Crystal	Space group	Theory	Result
CsRb3Ni2O4	#38	Hartree-Fock	calculated bandgap energy 11.40 eV
La4InBiN	#63	r2SCAN+rVV10	V/N 30.4 Å³ per atom